r2SCAN+rVV10 run on wurtzite ZnS in P63mc finished: density = 4.18 g/cm^3, energy relative to the most stable decomposition products = -568 meV/atom, cohesive energy (E_coh) = 3.35 eV per atom; vs measured: density 4.09 g/cm³ (wurtzite 2H, X-ray density); ZnS (sphalerite, F-43m): cohesive energy 3.17 eV per atom
r²SCAN run on TiPdSi in P-62m finished: density = 6.84 g/cm^3, energy relative to the most stable decomposition products = 37 meV/atom, cohesive energy (E_coh) = 5.32 eV per atom, DOS at the Fermi level = 0.48 per eV per atom